DFT results

[HSE06 + spin-orbit coupling] In0.5625Al0.4375P/In0.25Al0.75As0.3125P0.6875 on GaAs(110): conduction band offset of In0.25Al0.75As0.3125P0.6875 with respect to In0.5625Al0.4375P = -0.042 eV, valence band offset of In0.5625Al0.4375P with respect to In0.25Al0.75As0.3125P0.6875 = 0.009 eV, calculated band gap Eg of In0.5625Al0.4375P = 2.103 eV, calculated band gap Eg of In0.25Al0.75As0.3125P0.6875 = 2.070 eV
[r²SCAN] UPtGa (P-62m), neutral U vacancy, U-rich: formation enthalpy = 2.61 eV
[r2SCAN+rVV10] hexagonal Au2La3Sb3 (#194): single-crystal elastic constant C11 = 124 GPa, single-crystal elastic constant C12 = 59.3 GPa, single-crystal elastic constant C13 = 45.2 GPa, single-crystal elastic constant C33 = 91.3 GPa, single-crystal elastic constant C44 = 49.0 GPa
[r2SCAN+rVV10] SnGeO3 (P21/c) (remark: elastically unstable): single-crystal elastic constant C46 = -5.8 GPa
[r2SCAN+rVV10] Zr5Ge3(0001) on top of As2Te3(001) (remark: this method failed a lab check: work of separation): work per unit area to separate the interface into two free surfaces = 2.98 J/m2
[r2SCAN + spin-orbit coupling] orthorhombic GaBiSe3 (#40), conduction-band electrons: max. power factor/τ (T = 300 K) = 6.1 ×10¹⁰ W/(m K² s), max. power factor/τ (T = 600 K) = 15 ×10¹⁰ W/(m K² s), max. power factor/τ (T = 900 K) = 22 ×10¹⁰ W/(m K² s)
[r²SCAN] Gd2Zr2O5Se2 (I4/mmm): maximum spin moment within an atomic sphere = 6.93 μ_B
[r²SCAN] tetragonal ZnSr4Ba (#123): magnetization M = 0.01 Bohr magnetons per atom